Crystal, Symmetry, Functional, Result
SrNiIn3, I4mm, r2SCAN, unscreened Drude plasma energy 5.22 eV; ħω of the lowest plasmon 11.16 eV; localised surface plasmon Q factor (−ε_1/ε_2) for 633 nm light 0.40; solar energy absorption of an opaque layer 37 %; luminous transmittance T_lum for a 10 nm thin film 30 %; hyperbolic bandwidth 0.00 eV
CaScPd2, P4/mmm, r2SCAN, unscreened Drude plasma energy 5.59 eV; smallest principal Drude plasma energy ħω_p 5.54 eV; ħω of the lowest plasmon 10.27 eV; localised surface plasmon Q factor (−ε_1/ε_2) for 633 nm light 1.1; solar energy absorption of an opaque layer 35 %; luminous transmittance T_lum for a 10 nm thin film 50 %
LaPd3Se4, Pm-3n, r2SCAN, unscreened Drude plasma energy 2.43 eV; ħω of the lowest plasmon 15.83 eV; solar energy absorption of an opaque layer 61 %; luminous transmittance T_lum for a 10 nm thin film 35 %; avg. Im ε_inter for λ from 800 to 2500 nm 8.8
ZrAu4, I4/m, r2SCAN, unscreened Drude plasma energy 3.74 eV; smallest principal Drude plasma energy ħω_p 3.34 eV; ħω of the lowest plasmon 11.74 eV; localised surface plasmon Q factor (−ε_1/ε_2) for 633 nm light 0.06; solar energy absorption of an opaque layer 44 %; luminous transmittance T_lum for a 10 nm thin film 23 %
Pd4Pt5Zn, P4/mmm, r2SCAN, unscreened Drude plasma energy 6.22 eV; smallest principal Drude plasma energy ħω_p 4.77 eV; localised surface plasmon Q factor (−ε_1/ε_2) for 633 nm light 0.89; solar energy absorption of an opaque layer 23 %; luminous transmittance T_lum for a 10 nm thin film 20 %; hyperbolic bandwidth 0.00 eV
ScNi4Zn8, I4/mmm, r2SCAN, unscreened Drude plasma energy 5.15 eV; smallest principal Drude plasma energy ħω_p 4.09 eV; ħω of the lowest plasmon 13.28 eV; solar energy absorption of an opaque layer 35 %; luminous transmittance T_lum for a 10 nm thin film 24 %; hyperbolic bandwidth 0.00 eV
Sr3Zn4Sn4, Immm, r2SCAN, unscreened Drude plasma energy 3.11 eV; smallest principal Drude plasma energy ħω_p 1.11 eV; ħω of the lowest plasmon 11.64 eV; solar energy absorption of an opaque layer 50 %; luminous transmittance T_lum for a 10 nm thin film 18 %; hyperbolic bandwidth 0.49 eV
LaCuZn, Pnma, r2SCAN, unscreened Drude plasma energy 2.98 eV; smallest principal Drude plasma energy ħω_p 2.61 eV; ħω of the lowest plasmon 12.30 eV; localised surface plasmon Q factor (−ε_1/ε_2) for 633 nm light 0.53; solar energy absorption of an opaque layer 34 %; luminous transmittance T_lum for a 10 nm thin film 28 %
MgPtGa5, P4/mmm, r2SCAN, unscreened Drude plasma energy 6.70 eV; ħω of the lowest plasmon 14.24 eV; localised surface plasmon Q factor (−ε_1/ε_2) for 633 nm light 0.82; solar energy absorption of an opaque layer 25 %; luminous transmittance T_lum for a 10 nm thin film 15 %; hyperbolic bandwidth 0.00 eV
Sc2GaGe, P2_1/m, r2SCAN, unscreened Drude plasma energy 3.59 eV; smallest principal Drude plasma energy ħω_p 2.27 eV; ħω of the lowest plasmon 15.15 eV; solar energy absorption of an opaque layer 52 %; luminous transmittance T_lum for a 10 nm thin film 29 %; hyperbolic bandwidth 0.00 eV
Y2Ag3, I4/mmm, r2SCAN, unscreened Drude plasma energy 4.29 eV; smallest principal Drude plasma energy ħω_p 4.08 eV; ħω of the lowest plasmon 11.02 eV; localised surface plasmon Q factor (−ε_1/ε_2) for 633 nm light 0.26; solar energy absorption of an opaque layer 45 %; luminous transmittance T_lum for a 10 nm thin film 38 %
TbRuAsO, P4/nmm, r2SCAN, unscreened Drude plasma energy 2.81 eV; smallest principal Drude plasma energy ħω_p 0.40 eV; ħω of the lowest plasmon 16.99 eV; solar energy absorption of an opaque layer 60 %; luminous transmittance T_lum for a 10 nm thin film 25 %; hyperbolic bandwidth 0.34 eV
Nb2Ni2In, P4/mbm, r2SCAN, unscreened Drude plasma energy 2.59 eV; smallest principal Drude plasma energy ħω_p 2.14 eV; ħω of the lowest plasmon 16.75 eV; solar energy absorption of an opaque layer 41 %; luminous transmittance T_lum for a 10 nm thin film 15 %; hyperbolic bandwidth 0.00 eV
Au3Ga, Imm2, r2SCAN, unscreened Drude plasma energy 7.25 eV; smallest principal Drude plasma energy ħω_p 7.05 eV; localised surface plasmon Q factor (−ε_1/ε_2) for 633 nm light 1.2; solar energy absorption of an opaque layer 25 %; luminous transmittance T_lum for a 10 nm thin film 30 %; hyperbolic bandwidth 0.00 eV
ScHf2Pd2, P4/mbm, r2SCAN, unscreened Drude plasma energy 2.78 eV; smallest principal Drude plasma energy ħω_p 2.40 eV; ħω of the lowest plasmon 13.99 eV; localised surface plasmon Q factor (−ε_1/ε_2) for 633 nm light 0.32; solar energy absorption of an opaque layer 40 %; luminous transmittance T_lum for a 10 nm thin film 28 %
NbPd2Pt, Pmmn, r2SCAN, unscreened Drude plasma energy 3.63 eV; smallest principal Drude plasma energy ħω_p 3.08 eV; ħω of the lowest plasmon 22.68 eV; solar energy absorption of an opaque layer 42 %; luminous transmittance T_lum for a 10 nm thin film 13 %; hyperbolic bandwidth 0.00 eV
Mg6Pt2Au, Immm, r2SCAN, unscreened Drude plasma energy 6.24 eV; smallest principal Drude plasma energy ħω_p 6.19 eV; ħω of the lowest plasmon 7.55 eV; localised surface plasmon Q factor (−ε_1/ε_2) for 633 nm light 1.0; solar energy absorption of an opaque layer 27 %; luminous transmittance T_lum for a 10 nm thin film 26 %
Mg6In5Sn, Immm, r2SCAN, unscreened Drude plasma energy 8.56 eV; smallest principal Drude plasma energy ħω_p 7.95 eV; ħω of the lowest plasmon 11.75 eV; localised surface plasmon Q factor (−ε_1/ε_2) for 633 nm light 0.86; solar energy absorption of an opaque layer 17 %; luminous transmittance T_lum for a 10 nm thin film 13 %
SrCaLa2Co, P4/mmm, r2SCAN, unscreened Drude plasma energy 2.58 eV; smallest principal Drude plasma energy ħω_p 2.43 eV; ħω of the lowest plasmon 9.70 eV; localised surface plasmon Q factor (−ε_1/ε_2) for 633 nm light 0.04; solar energy absorption of an opaque layer 42 %; luminous transmittance T_lum for a 10 nm thin film 27 %
Sc6MnSb2, P-62m, r2SCAN, unscreened Drude plasma energy 1.63 eV; smallest principal Drude plasma energy ħω_p 1.34 eV; ħω of the lowest plasmon 14.71 eV; solar energy absorption of an opaque layer 51 %; luminous transmittance T_lum for a 10 nm thin film 37 %; hyperbolic bandwidth 0.00 eV
V4AuC2As, P-6m2, r2SCAN, unscreened Drude plasma energy 2.96 eV; smallest principal Drude plasma energy ħω_p 2.71 eV; ħω of the lowest plasmon 16.79 eV; solar energy absorption of an opaque layer 40 %; luminous transmittance T_lum for a 10 nm thin film 19 %; hyperbolic bandwidth 0.00 eV
Ta2VRu, P4/mmm, r2SCAN, unscreened Drude plasma energy 5.15 eV; smallest principal Drude plasma energy ħω_p 4.35 eV; ħω of the lowest plasmon 16.08 eV; solar energy absorption of an opaque layer 39 %; luminous transmittance T_lum for a 10 nm thin film 21 %; hyperbolic bandwidth 0.00 eV
Ti4InC2Se, P-6m2, r2SCAN, unscreened Drude plasma energy 2.88 eV; smallest principal Drude plasma energy ħω_p 2.05 eV; ħω of the lowest plasmon 16.53 eV; solar energy absorption of an opaque layer 48 %; luminous transmittance T_lum for a 10 nm thin film 28 %; hyperbolic bandwidth 0.00 eV
SrCoO3, R-3m, r²SCAN+U, unscreened Drude plasma energy 3.58 eV; ħω of the lowest plasmon 3.72 eV; transparency window width above the plasmon energy 0.00 eV; localised surface plasmon Q factor (−ε_1/ε_2) for 633 nm light 0.40; solar energy absorption of an opaque layer 49 %; luminous transmittance T_lum for a 10 nm thin film 51 %
La2Rh2CuGe3, Amm2, r2SCAN, unscreened Drude plasma energy 3.26 eV; smallest principal Drude plasma energy ħω_p 2.47 eV; ħω of the lowest plasmon 14.66 eV; solar energy absorption of an opaque layer 49 %; luminous transmittance T_lum for a 10 nm thin film 31 %; hyperbolic bandwidth 0.00 eV
Ba2AgGaN, P2_1/m, r²SCAN+rVV10, unscreened Drude plasma energy 2.62 eV; smallest principal Drude plasma energy ħω_p 1.40 eV; ħω of the lowest plasmon 8.83 eV; solar energy absorption of an opaque layer 58 %; luminous transmittance T_lum for a 10 nm thin film 55 %; hyperbolic bandwidth 0.00 eV
Y4RuRh, I4_1/amd, r2SCAN, unscreened Drude plasma energy 3.64 eV; ħω of the lowest plasmon 11.23 eV; localised surface plasmon Q factor (−ε_1/ε_2) for 633 nm light 0.08; solar energy absorption of an opaque layer 45 %; luminous transmittance T_lum for a 10 nm thin film 35 %; hyperbolic bandwidth 0.00 eV
Rh3In4, R-3m, r2SCAN, unscreened Drude plasma energy 4.99 eV; smallest principal Drude plasma energy ħω_p 4.05 eV; ħω of the lowest plasmon 12.51 eV; localised surface plasmon Q factor (−ε_1/ε_2) for 633 nm light 0.47; solar energy absorption of an opaque layer 42 %; luminous transmittance T_lum for a 10 nm thin film 36 %
MgRh3C, Pm-3m, r2SCAN, unscreened Drude plasma energy 4.29 eV; solar energy absorption of an opaque layer 43 %; luminous transmittance T_lum for a 10 nm thin film 18 %; avg. Im ε_inter for λ from 800 to 2500 nm 22
Pt2Ga, P6_3/mmc, r2SCAN, unscreened Drude plasma energy 5.49 eV; smallest principal Drude plasma energy ħω_p 3.75 eV; ħω of the lowest plasmon 19.13 eV; solar energy absorption of an opaque layer 39 %; luminous transmittance T_lum for a 10 nm thin film 22 %; hyperbolic bandwidth 0.00 eV